Computed values

hybrid DFT (HSE06) run on Zr₄WZn₃ (P4/mmm, no. 123), silver substitutional on zinc (next to 1 W, 5 Zn and 8 Zr), 1/12 substitution finished: substitutional energy = 0.75 eV
DFT (LDA) run on ordered Zr₀.₅Ti₀.₅Se₂ (P2/m, no. 10), arsenic substitutional on selenium (next to 1 Ti and 2 Zr), 1/16 substitution (remark: doubtful: it includes the strain energy of another functional's geometry) finished: substitutional energy = 1.56 eV
r2SCAN+SOC run on Pd4Ag5 (C2/m), Pt substituting for Pd (next to 8 Ag and 4 Pd), 1 in 16 (remark: doubtful: it includes the strain energy of another functional's geometry) finished: substitutional energy = 0.23 eV
DFT (r2SCAN) run on La₄NiGa₃ (Pmm2, no. 25), zirconium substitutional on lanthanum (9-fold site), 1/16 substitution finished: substitutional energy = 0.58 eV
DFT (PBEsol) run on LaPd₈Cu₄ (C2/m, no. 12), gold substitutional on palladium (12-fold site), 1/16 substitution finished: substitutional energy = -0.19 eV
SevenNet-0+D3(BJ) (machine-learned potential) run on CTGS (Ca₃Ga₃Si₂TaO₁₄), nitrogen substitutional on oxygen (next to 1 Ga and 1 Si), 1/28 substitution finished: substitutional energy = 4.87 eV
DFT (PBEsol) run on A15 Cr, yttrium at a substitutional site (12-fold site), 1/32 substitution finished: substitutional energy = 4.27 eV
DFT (r2SCAN) run on ordered ZnSe₀.₅Te₀.₅ (P3m1, no. 156), bromine substitutional on tellurium (site 4 of 4), 1/12 substitution (remark: doubtful) finished: substitutional energy = 0.94 eV
DFT (r2SCAN) run on zeta′-Au₅Sn, gallium substitutional on gold (next to 9 Au and 3 Sn), 1/20 substitution (remark: doubtful) finished: substitutional energy = 0.02 eV
rVV10 run on PtTe (R-3m), Ge substituting for Te, 1 in 14 (remark: doubtful) finished: substitutional energy = 0.32 eV
hybrid DFT (HSE06) run on KAs2 (C2/m), Ba substituting for K, 1 in 12 (remark: doubtful: it includes the strain energy of another functional's geometry) finished: substitutional energy = -0.19 eV
DFT (LDA) run on GaAl₅Sb₆ (R3, no. 146), tin substitutional on gallium, 1/4 substitution finished: substitutional energy = 1.03 eV
hybrid DFT (HSE06) run on Ti4MoRu3 (P4/mmm), Nb substituting for Ti (next to 8 Ru), 1 in 16 finished: substitutional energy = 0.77 eV
optB88-vdW run on A15 Nb3Ge (Pm-3n), Na substituting for Nb, 1 in 24 (remark: doubtful: it includes the strain energy of another functional's geometry) finished: substitutional energy = 1.75 eV
DFT (PBEsol) run on LaNiSb (P6₃/mmc, no. 194), bismuth substitutional on antimony, 1/8 substitution finished: substitutional energy = 0.76 eV
HSE06+D3(BJ) run on ordered W₀.₂₅Mo₀.₇₅Se₁.₂₅Te₀.₇₅ (P1, no. 1), iodine substitutional on tellurium (next to 2 Mo and 1 W), 1/6 substitution (remark: doubtful: it includes the strain energy of another functional's geometry) finished: substitutional energy = 0.92 eV
r2SCAN+rVV10 run on NaInSi₂O₆ (C2/c, no. 15), boron substitutional on silicon, 1/8 substitution finished: substitutional energy = 4.29 eV
DFT (r2SCAN) run on Co₃Ni₅ (Cmmm, no. 65), aluminum substitutional on nickel (site 3 of 3), 1/20 substitution (remark: doubtful: it includes the strain energy of another functional's geometry) finished: substitutional energy = -0.84 eV
SevenNet-0 (machine-learned potential) run on TaNbCAs (P6̄m2, no. 187), silicon substitutional on arsenic (next to 6 Nb), 1/8 substitution finished: substitutional energy = 0.34 eV
DFT (r2SCAN) run on Pd3Ni4Ge4 (Imm2), Al substituting for Ge (9-fold site), 1 in 12 finished: substitutional energy = -0.75 eV
MACE-MPA-0 (machine-learned potential) run on MnPd5As (P4/mmm), Si substituting for As, 1 in 4 finished: substitutional energy = -0.74 eV
DFT (PBEsol) run on In₅As₃S₃ (Pm, no. 6), tin substitutional on indium (next to 4 As), 1/15 substitution (remark: doubtful) finished: substitutional energy = 0.82 eV
DFT (PBEsol) run on alpha-Ta₂C, cerium substitutional on tantalum, 1/18 substitution finished: substitutional energy = 3.17 eV
MS0 run on Ti5Ge3 (P63/mcm), Au substituting for Ge, 1 in 12 (remark: doubtful: it includes the strain energy of another functional's geometry) finished: substitutional energy = 0.94 eV
DFT (r2SCAN) run on chalcopyrite AgAlSe₂, lead substitutional on silver, 1/10 substitution finished: substitutional energy = 1.63 eV
MACE-MPA-0 (machine-learned potential) run on TiMnCoSn (F-43m), Fe substituting for Mn, 1 in 8 finished: substitutional energy = -0.12 eV
DFT (LDA) run on Mg5Ni (P-62m), Pt substituting for Ni, 1 in 6 (remark: doubtful: it includes the strain energy of another functional's geometry) finished: substitutional energy = -2.06 eV
DFT (r2SCAN) run on keithconnite (Pd₂₀Te₇), zinc substitutional on palladium (site 3 of 4), 1/20 substitution finished: substitutional energy = 0.06 eV
hybrid DFT (HSE06) run on MgPbF₆ (R3̄, no. 148), bismuth substitutional on lead, 1/4 substitution (remark: doubtful: it includes the strain energy of another functional's geometry) finished: substitutional energy = -0.04 eV
DFT (r2SCAN) run on Ba₄Rh₂Ag (I4̄2d, no. 122), indium substitutional on silver, 1/4 substitution (remark: doubtful) finished: substitutional energy = 0.15 eV
DFT (r2SCAN) run on La₂YSnN (P2/m, no. 10), scandium substitutional on yttrium, 1/6 substitution finished: substitutional energy = 0.13 eV
DFT (r2SCAN) run on Ba₂HgSbBi (Cmc2₁, no. 36), sulfur substitutional on antimony, 1/6 substitution (remark: doubtful) finished: substitutional energy = -1.57 eV